DFT results

Crystal & Symmetry & Functional & Raman shift of the strongest line [cm⁻¹] & Area % of the strongest Raman peak & Absolute Raman efficiency of the dominant peak [×10⁻⁹ per cm per sr] & Total Raman scattering efficiency [×10⁻⁹ per cm per sr] & Mean ε$_∞$ & measured \\
\hline
olivine-type Mg$_2$SiSe$_4$ & - & DFT (r2SCAN) & 225 & 29 & 490 & 1700 & 5.48 & - \\
Zn2SiO5 & Imm2 & DFT (r2SCAN) & 894 & 35 & 38 & 110 & 2.75 & - \\
Sr$_9$As$_4$S$_{15}$ & #160 & r²SCAN+rVV10 and r²SCAN & 369 & 15 & 680 & 4600 & 5.09 & - \\
tetragonal YNbO4 & I41/a & DFT (r2SCAN) & 801 & 29 & 370 & 1300 & 4.42 & - \\
ZrMo2O8 & Pmn21 & DFT (r2SCAN) & 1003 & 17 & 220 & 1300 & 3.46 & - \\
CdAlSbSe & #160 & r²SCAN+rVV10 and r²SCAN & 324 & 31 & 660 & 2100 & 8.15 & - \\
CuBe2GaS4 & I-42m & DFT (r2SCAN) & 366 & 40 & 860 & 2100 & 5.99 & - \\
SrGaSbO & #186 & DFT (r2SCAN) & 196 & 47 & 1300 & 2700 & 8.09 & - \\
Ba$_3$MgTiWO$_9$ & #186 & DFT (r2SCAN) & 825 & 31 & 240 & 770 & 4.14 & - \\
SrSnTeO$_6$ & #149 & DFT (r2SCAN) & 686 & 61 & 190 & 300 & 3.23 & - \\
Sn$_2$O$_3$ (tin oxide) & #148 & r²SCAN+rVV10 and r²SCAN & 117 & 49 & 880 & 1800 & 4.37 & - \\
YSiBO$_5$ & #144 & DFT (r2SCAN) & 920 & 16 & 17 & 110 & 3.20 & - \\
Ag3CrO4F & P-43m & DFT (r2SCAN) & 855 & 48 & 8100 & 17000 & 5.50 & - \\
Cs2LiAsO4 & Cmc21 & DFT (r2SCAN) & 817 & 16 & 30 & 180 & 2.75 & - \\
BaAg$_2$GeTeS$_3$ & #1 & r²SCAN+rVV10 and r²SCAN & 357 & 29 & 2400 & 8500 & 6.81 & - \\
ordered Hf$_{0.75}$Zr$_{0.25}$O$_2$ & #1 & DFT (r2SCAN) & 373 & 9 & 55 & 600 & 4.79 & - \\
Be2PN3 & Cmc21 & DFT (r2SCAN) & 1017 & 24 & 53 & 220 & 4.34 & - \\
Zr$_3$O$_3$N$_2$ & #8 & DFT (r2SCAN) & 641 & 14 & 290 & 2000 & 5.42 & - \\
chalcopyrite CdSnP2 & I-42d & r²SCAN+rVV10 and r²SCAN & 299 & 64 & 7500 & 12000 & 10.62 & electronic permittivity 10 (chalcopyrite) \\
Al$_2$CO & #122 & DFT (r2SCAN) & 457 & 65 & 690 & 1100 & 5.07 & - \\
beta-Cu$_2$HgI$_4$ & #121 & r²SCAN+rVV10 and r²SCAN & 125 & 47 & 15000 & 31000 & 6.47 & - \\
perovskite BaZrS$_3$ & #62 & r²SCAN+rVV10 and r²SCAN & 217 & 20 & 580 & 2900 & 8.26 & - \\
MgBeSe$_2$ (magnesium beryllium selenide) & #122 & DFT (r2SCAN) & 178 & 43 & 100 & 230 & 4.94 & - \\
CuGaSnSe$_4$ (copper gallium tin selenide) & #82 & r²SCAN+rVV10 and r²SCAN & 180 & 37 & 20000 & 55000 & 9.17 & - \\
ordered AlSb$_{0.5}$P$_{0.5}$ & #122 & r²SCAN+rVV10 and r²SCAN & 324 & 61 & 2800 & 4600 & 9.05 & - \\